Computed values

Q: What does r2SCAN+U give for Fe3(BO3)F3 [P6_3/m]?
A: The magnetic moment is 0.00 μB/formula unit.

Q: What does DFT (r2SCAN) give for the Ni-Ga-Sn compound Ni6GaSn [P4/mmm] (remark: the magnetic order is undecided)?
A: The magnetic moment per formula unit is 0.00 μB.

Q: What does r2SCAN+D4 give for AsCl7 [P2_1/m]?
A: The total magnetic moment is 0.00 μB/formula unit.

Q: What does DFT (r2SCAN) give for Li3PdHF2 [P4mm]?
A: The magnetic moment is 0.00 μB per formula unit.

Task: estimate the r2SCAN+rVV10 result for CdIn2Se3S [R-3m].
Answer: net moment per formula unit 0.00 μB

Q: What does DFT (r2SCAN) give for the plutonium bismuth arsenide Pu4BiAs3 [Pm-3m] (remark: another spin order may be lower)?
A: The total magnetic moment is 20.0 μB per formula unit.

Q: What does RPBE give for Zr2VRu3Si3 [Amm2] (remark: another spin order may be lower)?
A: The net magnetic moment is 1.25 μB/formula unit.

Q: What does DFT (r2SCAN) give for PaNiGa2 [Cmcm]?
A: The total magnetic moment per formula unit is 0.78 μB.

Task: estimate the DFT (LDA) result for the Mn-Fe-Ni compound MnFe2Ni3 [P4/mmm] (remark: another spin order may be lower).
Answer: total magnetic moment 10.69 μB per formula unit

Q: What does DFT (LDA) give for the hafnium vanadium sulfide HfVS4 [P-3m1] (remark: another spin order may be lower)?
A: The net magnetic moment is 1.01 μB per formula unit.

Task: estimate the DFT (r2SCAN) result for AgInCr4S8 [F-43m].
Answer: net magnetic moment 12.00 μB per formula unit

Task: estimate the r2SCAN+rVV10 result for CaUI6 [C2/c].
Answer: magnetic moment per formula unit 2.0 μB